Computed values

| Formula | Symmetry | System | Theory | Remark | Substitutional energy [eV] |
|---|---|---|---|---|---|
| CaSn2Br6 | C2/m | Ag substituting for Sn, 1 in 6 | optB86b-vdW | doubtful: it includes the strain energy of another functional's geometry | 1.8 |